Calculated properties

tetragonal Ir$_4$Nb$_3$Ti in P4/mmm, tetragonal; r2SCAN meta-GGA; ΔE$_{hull}$: 5 meV per atom; cohesive energy of the solid: 7.25 eV atom⁻¹; electronic DOS g(E$_F$): 0.69 per eV per atom; unrenormalized Sommerfeld coefficient γ$_0$: 13.04 mJ/(mol K²); ρ: 14.57 g/cm³; energy of formation including the spin-orbit interaction: -0.681 eV atom⁻¹